InSnTe2 in R-3m; r2SCAN+rVV10; K0 48 GPa
HgCu2GeSeS3 in Cm, antimony substituting for germanium (SbGe), in the growth regime where the defect forms most readily; r2SCAN with HSE06 band edges; formation energy at the VBM for charge state +1 0.60 eV; formation energy at the VBM for charge state 0 1.44 eV; formation energy at the VBM for charge state -1 2.46 eV
potassium cerium uranium telluride (K3Ce3UTe8) in R-3m; r2SCAN+rVV10; distance between the nearest uranium and tellurium atoms 3.10 Å; distance between the nearest cerium and tellurium atoms 3.20 Å; distance between the nearest potassium and tellurium atoms 3.50 Å
intermetallic RhPtIn2 in P4/mmm; r²SCAN; plasma frequency ωp 5.99 eV; Fermi-surface rms average of vF 8.06 ×10⁵ m/s; product of electrical resistivity ρ and carrier mean free path λ 11.7 ×10⁻¹⁶ Ω m²; ħω_p,min 3.86 eV; maximum Drude plasma frequency 6.82 eV; resistivity scaling figure of merit ρλ for the best axis 9.01 ×10⁻¹⁶ Ω m²
Y(SeO3)F in P21/m, interstitial H; DD-RSH-CAM; (0/+) CTL above the VBM 4.11 eV; (0/+) CTL below the CBM 3.55 eV; (-/0) CTL above the VBM 4.59 eV; (-/0) CTL below the CBM 3.08 eV
intermetallic TiRuIrAl in F-43m; GGA-PBEsol; average volume per atom 13.7 Å³/atom
sodium cerium yttrium selenide (Na3CeY3Se8) in R-3m; r2SCAN+rVV10; distance between the nearest cerium and selenium atoms 2.86 Å; distance between the nearest yttrium and selenium atoms 2.86 Å; distance between the nearest sodium and selenium atoms 3.00 Å
CoHPO3·H2O in Pca21; r2SCAN+U+rVV10; largest spin magnetic moment in an atom-centered sphere 2.63 μB; avg. spin splitting (VBM − 1 eV to VBM) 0.011 eV; splitting between spin-up and spin-down bands averaged over the bottom 1 eV of empty states 0.00 eV; energy of the lowest competing magnetic order relative to the lowest altermagnetic order 0.0 meV per magnetic atom
NaAc2OsSe6 in Fm-3m; MS1; average volume per atom 25.4 Å³/atom
Li5FeO4 in Pbca; r2SCAN+U; calculated electronic band gap 3.39 eV
CaPTe3 in P21/c; r2SCAN+rVV10; energy above the hull (EAH) 67 meV/atom; cohesion energy 3.36 eV per atom; density 4.91 g/cm³; ΔHf (incl. SOC) -0.700 eV per atom
Sr2PbB3P3O15 in C2, +2% uniaxial strain along [100]; HSEsol; calculated smallest direct gap 6.709 eV
I4/mcm SrS2(112) on a P-4m2 InGaP2(001) [zincblende (100)] substrate; r2SCAN+rVV10; work of separation W_sep 0.920 J/m2; closest atomic contact across the interface 2.30 Å; interface dipole -1.17 eV
SnGeS3 in P21/c, germanium-on-tin antisite (GeSn); HSE; (2-/0) CTL above the VBM 1.54 eV; (2-/0) CTL below the CBM 0.62 eV
intermetallic Ti8RhCu3 in P4/mmm; r²SCAN; interband part of Im ε(ω) at a photon energy of 3 eV 11; interband part of Im ε(ω) at a photon energy of 5 eV 8.9
Fm-3m Pd(110) on a Pm-3m MgAu(110) substrate; r2SCAN+rVV10; work of separation W_sep 3.11 J/m2; closest atomic contact across the interface 2.49 Å; contact potential difference (CPD) 0.592 eV